{"formula": "CsGdSe4", "sg": "P4/nbm", "xc": "r²SCAN+rVV10", "energy above hull [meV/atom]": 0.0, "cohesive energy [eV/atom]": 4.02, "density [g/cm³]": 5.68}